| formula | space group | theory | result |
|---|---|---|---|
| SnPO$_{4}$ | C2/m, #12 | r2SCAN meta-GGA | mean Bader basin volume (Sn) 15.1 Å³; mean Bader basin volume (P) 2.9 Å³; mean Bader basin volume (O) 15.4 Å³ |
| Ca$_{2}$PaPuN$_{4}$ | P2/m, #10 | r2SCAN meta-GGA | mean Bader basin volume (Ca) 12.6 Å³; mean Bader basin volume (Pa) 16.9 Å³; mean Bader basin volume (Pu) 18.1 Å³; mean Bader basin volume (N) 15.9 Å³ |
| Y$_{3}$InO | P6$_{3}$/mmc, #194 | r2SCAN meta-GGA | mean Bader basin volume (Y) 18.6 Å³; mean Bader basin volume (In) 43.1 Å³; mean Bader basin volume (O) 12.7 Å³ |
| CrTiSe$_{3}$ | P2$_{1}$/m, #11 | r2SCAN meta-GGA | mean Bader basin volume (Cr) 10.9 Å³; mean Bader basin volume (Ti) 10.3 Å³; mean Bader basin volume (Se) 27.7 Å³ |
| K$_{3}$Ni(CO$_{3}$)(PO$_{4}$) | Pmmn, #59 | r2SCAN+U | mean Bader basin volume (K) 18.3 Å³; mean Bader basin volume (Ni) 9.1 Å³; mean Bader basin volume (C) 3.3 Å³; mean Bader basin volume (P) 2.8 Å³; mean Bader basin volume (O) 15.2 Å³ |
| Sr$_{3}$Ag$_{2}$Ga$_{7}$ | R$\bar{3}$m, #166 | r2SCAN meta-GGA | mean Bader basin volume (Sr) 19.3 Å³; mean Bader basin volume (Ag) 21.5 Å³; mean Bader basin volume (Ga) 22.2 Å³ |
| Y2Ni12Si7 | P-6 | r2SCAN meta-GGA | mean Bader basin volume (Y) 13.7 Å³; mean Bader basin volume (Ni) 12.4 Å³; mean Bader basin volume (Si) 12.6 Å³ |
| Sc$_{9}$Sn$_{3}$N$_{2}$ | P$\bar{3}$m1, #164 | r2SCAN meta-GGA | mean Bader basin volume (Sc) 13.3 Å³; mean Bader basin volume (Sn) 39.3 Å³; mean Bader basin volume (N) 14.8 Å³ |
| Sr$_{2}$Au$_{3}$SnGe$_{4}$ | P$\bar{4}$m2, #115 | r2SCAN meta-GGA | mean Bader basin volume (Sr) 19.4 Å³; mean Bader basin volume (Au) 26.4 Å³; mean Bader basin volume (Sn) 24.5 Å³; mean Bader basin volume (Ge) 20.6 Å³ |
| C8H10N4OS2 | P21 | r2SCAN+rVV10 | mean Bader basin volume (C) 8.9 Å³; mean Bader basin volume (H) 5.7 Å³; mean Bader basin volume (O) 17.5 Å³; mean Bader basin volume (N) 13.4 Å³; mean Bader basin volume (S) 26.2 Å³ |
| Mg$_{5}$Pd | P$\bar{6}$2m, #189 | r2SCAN meta-GGA | mean Bader basin volume (Mg) 9.0 Å³; mean Bader basin volume (Pd) 52.2 Å³ |
| Sr$_{3}$Rh$_{4}$Ga$_{4}$ | I$\bar{4}$3m, #217 | r2SCAN meta-GGA | mean Bader basin volume (Sr) 19.4 Å³; mean Bader basin volume (Rh) 22.8 Å³; mean Bader basin volume (Ga) 20.6 Å³ |
| Ba$_{6}$Au$_{3}$P | P2$_{1}$/c, #14 | r2SCAN meta-GGA | mean Bader basin volume (Ba) 36.4 Å³; mean Bader basin volume (Au) 51.7 Å³; mean Bader basin volume (P) 42.4 Å³ |
| In$_{15}$Bi$_{4}$Sb | P4/mmm, #123 | r2SCAN+rVV10 | mean Bader basin volume (In) 25.9 Å³; mean Bader basin volume (Bi) 32.1 Å³; mean Bader basin volume (Sb) 31.5 Å³ |
| LaPtSi$_{3}$ | I4mm, #107 | r2SCAN meta-GGA | mean Bader basin volume (La) 20.4 Å³; mean Bader basin volume (Pt) 24.4 Å³; mean Bader basin volume (Si) 15.7 Å³ |
| TlThBr$_{5}$ | Immm, #71 | r2SCAN+rVV10 | mean Bader basin volume (Tl) 35.0 Å³; mean Bader basin volume (Th) 21.3 Å³; mean Bader basin volume (Br) 42.3 Å³ |
| Hf$_{2}$BSb | P6$_{3}$/mmc, #194 | r2SCAN meta-GGA | mean Bader basin volume (Hf) 14.1 Å³; mean Bader basin volume (B) 16.9 Å³; mean Bader basin volume (Sb) 28.7 Å³ |
| LaIrSi$_{3}$ | I4mm, #107 | r2SCAN meta-GGA | mean Bader basin volume (La) 20.1 Å³; mean Bader basin volume (Ir) 24.8 Å³; mean Bader basin volume (Si) 15.3 Å³ |
| Rb$_{2}$NaAmCl$_{6}$ | C2/m, #12 | r2SCAN+rVV10 | mean Bader basin volume (Rb) 29.7 Å³; mean Bader basin volume (Na) 8.7 Å³; mean Bader basin volume (Am) 19.4 Å³; mean Bader basin volume (Cl) 35.1 Å³ |
| Pd$_{9}$AuZn$_{2}$ | P4/mmm, #123 | r2SCAN meta-GGA | mean Bader basin volume (Pd) 15.4 Å³; mean Bader basin volume (Au) 17.1 Å³; mean Bader basin volume (Zn) 11.1 Å³ |
| Cs$_{2}$TeF$_{7}$ | C2/c, #15 | r2SCAN meta-GGA | mean Bader basin volume (Cs) 35.8 Å³; mean Bader basin volume (Te) 10.4 Å³; mean Bader basin volume (F) 15.7 Å³ |
| Li$_{3}$Mg$_{5}$PbBi$_{3}$ | R3m, #160 | r2SCAN+rVV10 | mean Bader basin volume (Li) 4.2 Å³; mean Bader basin volume (Mg) 8.5 Å³; mean Bader basin volume (Pb) 62.9 Å³; mean Bader basin volume (Bi) 64.1 Å³ |
| CuF$_{3}$ | R$\bar{3}$c, #167 | r2SCAN meta-GGA | mean Bader basin volume (Cu) 6.9 Å³; mean Bader basin volume (F) 12.5 Å³ |
| Tl2U3MoO12 | C2/m | r2SCAN+U | mean Bader basin volume (Tl) 36.3 Å³; mean Bader basin volume (U) 14.4 Å³; mean Bader basin volume (Mo) 10.5 Å³; mean Bader basin volume (O) 16.1 Å³ |
| LaMgFe$_{2}$Al$_{7}$ | Pbam, #55 | r2SCAN meta-GGA | mean Bader basin volume (La) 22.8 Å³; mean Bader basin volume (Mg) 6.4 Å³; mean Bader basin volume (Fe) 30.2 Å³; mean Bader basin volume (Al) 14.3 Å³ |
| Cs$_{4}$PuCl$_{6}$ | Cmce, #64 | r2SCAN+U | mean Bader basin volume (Cs) 39.1 Å³; mean Bader basin volume (Pu) 23.6 Å³; mean Bader basin volume (Cl) 36.9 Å³ |
| NaLi$_{6}$SbO$_{6}$ | R$\bar{3}$m, #166 | r2SCAN meta-GGA | mean Bader basin volume (Na) 10.0 Å³; mean Bader basin volume (Li) 2.9 Å³; mean Bader basin volume (Sb) 9.1 Å³; mean Bader basin volume (O) 16.7 Å³ |
| C5H6ClN3O2 | P-1 | r2SCAN+rVV10 | mean Bader basin volume (C) 8.0 Å³; mean Bader basin volume (H) 6.2 Å³; mean Bader basin volume (O) 15.5 Å³; mean Bader basin volume (N) 11.1 Å³; mean Bader basin volume (Cl) 26.4 Å³ |
| Y$_{2}$Ni$_{7}$Zn$_{3}$ | P2/m, #10 | r2SCAN meta-GGA | mean Bader basin volume (Y) 14.7 Å³; mean Bader basin volume (Ni) 13.9 Å³; mean Bader basin volume (Zn) 13.9 Å³ |
| AgCrO2F2 | P21/m | r2SCAN+U | mean Bader basin volume (Ag) 17.3 Å³; mean Bader basin volume (Cr) 6.6 Å³; mean Bader basin volume (O) 12.9 Å³; mean Bader basin volume (F) 12.5 Å³ |
| SrPd$_{2}$Pt | R$\bar{3}$m, #166 | r2SCAN meta-GGA | mean Bader basin volume (Sr) 17.4 Å³; mean Bader basin volume (Pd) 19.3 Å³; mean Bader basin volume (Pt) 21.3 Å³ |
| Y$_{3}$Ir$_{2}$ | R$\bar{3}$, #148 | r2SCAN meta-GGA | mean Bader basin volume (Y) 16.8 Å³; mean Bader basin volume (Ir) 33.4 Å³ |